CuZr₄Mg in P4/mmm, Ca_{Mg} center, 1-in-4 replacement; HSE06 hybrid DFT; D(E) averaged from about 0.4 eV below to about 0.4 eV above EF 0.582 states/eV per atom
Sn₃GaRh₄Ca₂ in C222, Pb_{Sn} center (4-fold site), 1-in-9 replacement; r2SCAN+rVV10; D(E) averaged from about 0.4 eV below to about 0.4 eV above EF 0.465 states/eV per atom